Calculated properties

| compound | symmetry | theory | result | expt. |
|---|---|---|---|---|
| V$_3$ZnC$_2$ | P6$_3$/mmc, No. 194 | DFT-r2SCAN | G-modulus 135 GPa; Young's modulus 330 GPa; lateral contraction ratio ν 0.22; density ρ 6.15 g cm⁻³; bulk modulus under hydrostatic loading 194 GPa; universal elastic anisotropy index 0.16 | - |
| Zr$_3$Fe$_8$Sn | R3m, No. 160 | DFT-r2SCAN | G-modulus 79 GPa; Young's modulus 201 GPa | - |
| Ba$_3$YIrO$_6$ | R$\bar{3}$c, No. 167 | DFT-r2SCAN | G-modulus 53.7 GPa; Young's modulus 139 GPa; lateral contraction ratio ν 0.29; density ρ 7.37 g cm⁻³; bulk modulus under hydrostatic loading 110 GPa; universal elastic anisotropy index 0.25 | - |
| ScPtGa | Pnma | DFT-r2SCAN | G-modulus 38 GPa; Young's modulus 103 GPa | - |
| CsBaPS$_4$ | Pnma, No. 62 | DFT-r2SCAN | G-modulus 10 GPa; Young's modulus 27 GPa | - |
| C$_5$H$_6$ClN$_3$O$_2$ | P$\bar{1}$, No. 2 | r²SCAN+rVV10 | G-modulus 7.9 GPa; Young's modulus 20.3 GPa; lateral contraction ratio ν 0.28; density ρ 1.74 g cm⁻³; bulk modulus under hydrostatic loading 14.7 GPa; universal elastic anisotropy index 3.9 | - |
| SrVSiO5 | C2/c | r²SCAN+U | G-modulus 65.5 GPa; Young's modulus 171 GPa; lateral contraction ratio ν 0.30; density ρ 4.31 g cm⁻³; bulk modulus under hydrostatic loading 142 GPa; universal elastic anisotropy index 2.3 | - |
| Cu8In6RhSnO16 | R-3m | DFT-r2SCAN | G-modulus 39 GPa; Young's modulus 108 GPa | - |
| LiTlS$_2$ | I$\bar{4}$2d, No. 122 | r²SCAN+rVV10 | G-modulus 15 GPa; Young's modulus 39 GPa | - |
| K$_4$Pb$_3$O$_8$ | R$\bar{3}$m, No. 166 | DFT-r2SCAN | G-modulus 22 GPa; Young's modulus 59 GPa | - |
| Ca$_2$PdNbO$_6$ | P2$_1$/m, No. 11 | DFT-r2SCAN | G-modulus 72.2 GPa; Young's modulus 188 GPa; lateral contraction ratio ν 0.30; density ρ 5.16 g cm⁻³; bulk modulus under hydrostatic loading 156 GPa; universal elastic anisotropy index 0.27 | - |
| Sn$_3$Se$_3$S | P2$_1$/m, No. 11 | DFT-r2SCAN | G-modulus 16 GPa; Young's modulus 39 GPa | - |
| Fe$_3$TiSn$_2$(PO$_4$)$_6$ | R3, No. 146 | r²SCAN+U | G-modulus 44.9 GPa; Young's modulus 109 GPa; lateral contraction ratio ν 0.21; density ρ 3.66 g cm⁻³; bulk modulus under hydrostatic loading 54.8 GPa; universal elastic anisotropy index 0.78 | - |
| ZnInGaTeS$_3$ | P1, No. 1 | r²SCAN+rVV10 | G-modulus 22.7 GPa; Young's modulus 58.2 GPa; lateral contraction ratio ν 0.28; density ρ 4.54 g cm⁻³; bulk modulus under hydrostatic loading 43.2 GPa; universal elastic anisotropy index 1.4 | - |
| bilayer strontium ruthenate (Sr$_3$Ru$_2$O$_7$) | Ccce, No. 68 | DFT-r2SCAN | G-modulus 60 GPa | - |
| Ca5Y3Mn3Ti5O24 | P1 | DFT-r2SCAN | G-modulus 89 GPa; Young's modulus 228 GPa | - |
| RbBi$_2$Br$_7$ | P$\bar{1}$, No. 2 | r²SCAN+rVV10 | G-modulus 5.9 GPa; Young's modulus 15.8 GPa; lateral contraction ratio ν 0.33; density ρ 5.05 g cm⁻³; bulk modulus under hydrostatic loading 15.4 GPa; universal elastic anisotropy index 0.58 | - |
| HfMnAs$_2$ | P$\bar{3}$m1, No. 164 | DFT-r2SCAN | G-modulus 60.0 GPa; Young's modulus 147 GPa; lateral contraction ratio ν 0.22; density ρ 8.38 g cm⁻³; bulk modulus under hydrostatic loading 88.9 GPa; universal elastic anisotropy index 0.21 | - |
| YNi6Zn6 | Immm | DFT-r2SCAN | G-modulus 56.6 GPa; Young's modulus 150 GPa; lateral contraction ratio ν 0.32; density ρ 8.11 g cm⁻³; bulk modulus under hydrostatic loading 141 GPa; universal elastic anisotropy index 0.65 | - |
| monoclinic Cu$_2$SiS$_3$ | - | DFT-r2SCAN | G-modulus 38.4 GPa; Young's modulus 100 GPa; lateral contraction ratio ν 0.31; density ρ 3.99 g cm⁻³; bulk modulus under hydrostatic loading 86.7 GPa; universal elastic anisotropy index 0.23 | density 3.63 g/cm³ (low-temperature) |
| Cs$_3$PuO$_4$(OH)$_2$·3H$_2$O | C2/c, No. 15 | DFT-r2SCAN | G-modulus 11.4 GPa; Young's modulus 29.8 GPa; lateral contraction ratio ν 0.31; density ρ 4.58 g cm⁻³; bulk modulus under hydrostatic loading 25.1 GPa; universal elastic anisotropy index 0.55 | - |
| FeSiB | Cmcm, No. 63 | DFT-r2SCAN | G-modulus 89 GPa; Young's modulus 226 GPa | - |
| MgRhP | Pnma, No. 62 | DFT-r2SCAN | G-modulus 60.1 GPa; Young's modulus 158 GPa; lateral contraction ratio ν 0.32; density ρ 5.94 g cm⁻³; bulk modulus under hydrostatic loading 145 GPa; universal elastic anisotropy index 0.36 | - |
| Cu$_2$Al$_6$O$_5$(BO$_3$)$_4$ | Cm, No. 8 | DFT-r2SCAN | G-modulus 79 GPa; Young's modulus 199 GPa | - |
| BaAs$_2$O$_6$ | P$\bar{3}$1m, No. 162 | DFT-r2SCAN | G-modulus 58.7 GPa; Young's modulus 151 GPa; lateral contraction ratio ν 0.29; density ρ 5.22 g cm⁻³; bulk modulus under hydrostatic loading 115 GPa; universal elastic anisotropy index 1.4 | - |
| LaRuRhSi2 | I-4m2 | DFT-r2SCAN | G-modulus 88.2 GPa; Young's modulus 216 GPa; lateral contraction ratio ν 0.23; density ρ 7.47 g cm⁻³; bulk modulus under hydrostatic loading 125 GPa; universal elastic anisotropy index 0.49 | - |
| Mo$_2$N$_3$ | Cm, No. 8 | DFT-r2SCAN | G-modulus 171 GPa; Young's modulus 421 GPa; lateral contraction ratio ν 0.23; density ρ 7.19 g cm⁻³; bulk modulus under hydrostatic loading 258 GPa; universal elastic anisotropy index 0.08 | - |
| LaMgAuGa | F$\bar{4}$3m, No. 216 | DFT-r2SCAN | G-modulus 18.7 GPa; Young's modulus 51.4 GPa; lateral contraction ratio ν 0.38; density ρ 7.84 g cm⁻³; bulk modulus under hydrostatic loading 68.6 GPa; universal elastic anisotropy index 0.00 | - |
| Mg2GaO2(BO3) | Pbam | DFT-r2SCAN | G-modulus 90.3 GPa; Young's modulus 231 GPa; lateral contraction ratio ν 0.28; density ρ 4.14 g cm⁻³; bulk modulus under hydrostatic loading 173 GPa; universal elastic anisotropy index 1.1 | - |
| MnUF$_6$·3H$_2$O | C2/c, No. 15 | r²SCAN+U | G-modulus 24.2 GPa; Young's modulus 62.8 GPa; lateral contraction ratio ν 0.30; density ρ 4.43 g cm⁻³; bulk modulus under hydrostatic loading 47.8 GPa; universal elastic anisotropy index 0.68 | density 4.398 g/cm³ (monoclinic, X-ray density from lattice constants, X-ray diffraction) |
| La$_4$P$_3$Br | Cmmm, No. 65 | DFT-r2SCAN | G-modulus 40 GPa; Young's modulus 101 GPa | - |
| Nd$_3$Ni$_{13}$B$_2$ | P6/mmm, No. 191 | DFT-r2SCAN | G-modulus 74.8 GPa; Young's modulus 194 GPa; lateral contraction ratio ν 0.30; density ρ 8.64 g cm⁻³; bulk modulus under hydrostatic loading 160 GPa; universal elastic anisotropy index 0.03 | density 8.41 g/cm³ (hexagonal) |